| formula | case | functional | result |
|---|---|---|---|
| scheelite-type SrWO4 | - | r²SCAN+rVV10 | hole mass (harmonic mean over directions) 2.451 m_e |
| matlockite-type CaFCl | (001)-plane biaxial strain: -3% | PBEsol | strain normal to the (001) plane 4.929 % |